First-principles data

MgCu2S2 (P-3m1) / r²SCAN + spin-orbit coupling / undoped Seebeck coefficient (900 K) -548 μV/K
SnSr4Te5 (I4/mmm) / r²SCAN + spin-orbit coupling (remark: The undoped crystal's own electrons and holes change the coefficient by 10 μV/K or more up to 10¹⁸ per cm³ at 900 K, and the second set's often at heavier doping and lower temperature too. Those values hang on the gap, and on giving electrons and holes the same relaxation time. r2SCAN usually makes a gap too narrow. HSE06 gives these bands a gap of 1.07 eV) / undoped Seebeck coefficient (600 K) 28 μV/K / undoped Seebeck coefficient (900 K) -20 μV/K
Tl2SiSe3 (P-1) / r²SCAN + spin-orbit coupling / undoped Seebeck coefficient (best conducting, 900 K) 84 μV/K / undoped Seebeck coefficient (second, 900 K) -1 μV/K / undoped Seebeck coefficient (third, 900 K) -702 μV/K
Ga2MgTe4 (I-4) / r²SCAN + spin-orbit coupling / undoped Seebeck coefficient (900 K) -141 μV/K
Hg2MgTe3 (Cmc21) / r²SCAN + spin-orbit coupling (remark: The undoped crystal's own electrons and holes change the coefficient by 10 μV/K or more up to 10¹⁸ per cm³ at 600 K and up to 10¹⁹ at 900 K, and the second set's often at heavier doping and lower temperature too. Those values, of which some even have their sign reversed, hang on the gap, and on giving electrons and holes the same relaxation time. r2SCAN usually makes a gap too narrow. HSE06 gives these bands a gap of 0.83 eV) / undoped Seebeck coefficient (300 K) -706 μV/K / undoped Seebeck coefficient (600 K) -362 μV/K / undoped Seebeck coefficient (900 K) -239 μV/K
Ti2La2O5Se2 (C2/m) / r²SCAN + spin-orbit coupling (remark: The undoped crystal's own electrons and holes change the coefficient by 10 μV/K or more up to 10¹⁸ per cm³ at 900 K, and the second set's often at heavier doping and lower temperature too. Those values hang on the gap, and on giving electrons and holes the same relaxation time. r2SCAN usually makes a gap too narrow. HSE06 gives these bands a gap of 1.50 eV) / undoped Seebeck coefficient (best conducting, 600 K) 219 μV/K / undoped Seebeck coefficient (best conducting, 900 K) 146 μV/K / undoped Seebeck coefficient (second, 600 K) 208 μV/K / undoped Seebeck coefficient (second, 900 K) 143 μV/K / undoped Seebeck coefficient (third, 600 K) -517 μV/K
InS (R3m) / r²SCAN + spin-orbit coupling / undoped Seebeck coefficient (900 K) -289 μV/K
AuCl (I41/amd) / r²SCAN + spin-orbit coupling / undoped Seebeck coefficient (a, 900 K) -675 μV/K / undoped Seebeck coefficient (c, 900 K) -226 μV/K
ZnCd3O4 (P-43m) / HSE06 + spin-orbit coupling / undoped Seebeck coefficient (900 K) -506 μV/K
SeS2 (P1) / r²SCAN + spin-orbit coupling / undoped Seebeck coefficient (900 K) -358 μV/K
SnSrSe2 (Cm) / HSE06 + spin-orbit coupling / undoped Seebeck coefficient (third, 300 K) 525 μV/K / undoped Seebeck coefficient (third, 600 K) 342 μV/K / undoped Seebeck coefficient (third, 900 K) 247 μV/K
ScSiTe3 (P-31m) / r²SCAN + spin-orbit coupling (remark: The undoped crystal's own electrons and holes change the coefficient by 10 μV/K or more up to 10¹⁸ per cm³ at 600 K and up to 10¹⁹ at 900 K, and the second set's often at heavier doping and lower temperature too. Those values hang on the gap, and on giving electrons and holes the same relaxation time. r2SCAN usually makes a gap too narrow. HSE06 gives these bands a gap of 0.97 eV) / undoped Seebeck coefficient (a, 300 K) 241 μV/K / undoped Seebeck coefficient (a, 600 K) 84 μV/K / undoped Seebeck coefficient (a, 900 K) 29 μV/K / undoped Seebeck coefficient (c, 300 K) 525 μV/K / undoped Seebeck coefficient (c, 600 K) 605 μV/K / undoped Seebeck coefficient (c, 900 K) 522 μV/K
Cu2BaO2 (I41/amd) / r²SCAN + spin-orbit coupling / undoped Seebeck coefficient (a, 900 K) -842 μV/K / undoped Seebeck coefficient (c, 900 K) -445 μV/K
HgZnSeS (R3m) / r²SCAN + spin-orbit coupling (remark: The undoped crystal's own electrons and holes change the coefficient by 10 μV/K or more up to 10¹⁸ per cm³ at 600 K and up to 10¹⁹ at 900 K, and the second set's often at heavier doping and lower temperature too. Those values hang on the gap, and on giving electrons and holes the same relaxation time. r2SCAN usually makes a gap too narrow. HSE06 gives these bands a gap of 1.18 eV) / undoped Seebeck coefficient (600 K) -382 μV/K / undoped Seebeck coefficient (900 K) -241 μV/K
In3Rh (P42/mnm) / HSE06 + spin-orbit coupling / undoped Seebeck coefficient (300 K) -2 μV/K / undoped Seebeck coefficient (600 K) -4 μV/K / undoped Seebeck coefficient (900 K) -10 μV/K
ZrSe3 (Cmcm) / r²SCAN + spin-orbit coupling (remark: The undoped crystal's own electrons and holes change the coefficient by 10 μV/K or more up to 10¹⁹ per cm³ at 600 K and up to 10²⁰ at 900 K, and the second set's often at heavier doping and lower temperature too. Those values, of which some even have their sign reversed, hang on the gap, and on giving electrons and holes the same relaxation time. r2SCAN usually makes a gap too narrow) / undoped Seebeck coefficient (300 K) -331 μV/K / undoped Seebeck coefficient (600 K) -252 μV/K / undoped Seebeck coefficient (900 K) -221 μV/K